According to r2SCAN+rVV10, ScHf3S6 (space group C2/m) has a unit cell volume of 395.0 Å³ and a number of atoms in the cell of 20. According to r2SCAN+SOC, Ca2Pt3Cu (space group R-3m) has a unit cell volume (hexagonal axes, Z = 3) of 323.2 Å³. At the PBEsol level, Hf8NiCo3 (space group P4/mmm) shows a unit cell volume of 204.4 Å³ and a number of formula units Z of 1. According to HSE06, BeZnS2 (space group Pmn21) has a unit cell volume of 135.5 Å³, a number of formula units Z of 2 and a volume per atom of 16.93 Å³. At the PBEsol level, Pt6AlIn (space group Fm-3m) shows a unit cell volume of 488.1 Å³ and a number of atoms in the cell of 32. At the r2SCAN level, Mg6Al7 (space group R-3m) shows a unit cell volume (hexagonal axes, 39 atoms) of 743.7 Å³ and a volume per atom of 19.07 Å³. According to PET-OMat-S (machine-learned potential), CoPt3Ni3 (space group Imm2) has a unit cell volume of 182.8 Å³ and a number of atoms in the cell of 14. According to r2SCAN, Cd4Sb2Te (space group I4/mmm) has a unit cell volume (14 atoms) of 458.8 Å³ and a volume per atom of 32.77 Å³. According to PBEsol, SnSi7 (space group P-4m2) has a unit cell volume (8 atoms) of 172.8 Å³ and a volume per atom of 21.61 Å³. At the r2SCAN level, brannerite-type ZnV2O6 shows a unit cell volume (Z = 2) of 200.3 Å³. At the r2SCAN level, PbZnSSe (space group P3m1) shows a unit cell volume (4 atoms) of 107.7 Å³. According to HSE06, NaSbSe2 (space group C2/m) has a unit cell volume of 205.2 Å³ and a number of atoms in the cell of 8. According to r2SCAN, Co3RhSn3Ge3Te6 (space group R-3) has a unit cell volume (hexagonal axes, Z = 6) of 2192 Å³. According to PBEsol, CuIn5Te8 (space group C2) has a unit cell volume (Z = 2) of 931.8 Å³. At the HSE06+D3 level, HfS2Br2 (space group P-1) shows a unit cell volume (10 atoms) of 266.1 Å³. At the r2SCAN level, GaAl3O6 (space group Pmn21) shows a unit cell volume of 191.6 Å³ and a number of formula units Z of 2. According to PBE+U+D3(BJ)-ATM, Ce3ZrO8 (space group P4/mmm) has a unit cell volume (Z = 1) of 153.9 Å³. At the HSE06 level, CrB-type NbB (space group Cmcm) shows a unit cell volume (Z = 4) of 90.11 Å³. At the PET-OMAD-S (machine-learned potential) level, Ta3Nb3C4N2 (space group Pm) shows a unit cell volume (12 atoms) of 140.9 Å³. According to rev-vdW-DF2, GeBiSbS4 (space group R3m) has a unit cell volume (hexagonal axes, Z = 3) of 502.1 Å³. According to r2SCAN, TiMoAlC (space group P-3m1) has a unit cell volume (8 atoms) of 108.0 Å³. According to PBE, LaBiAl2O6 (space group P-3m1) has a unit cell volume of 135.0 Å³ and a number of formula units Z of 1. According to r2SCAN, FeAs3 (space group Im-3) has a unit cell volume (32 atoms) of 574.4 Å³. At the r2SCAN level, Ti5Co (space group P63/mmc) shows a unit cell volume (Z = 2) of 191.2 Å³.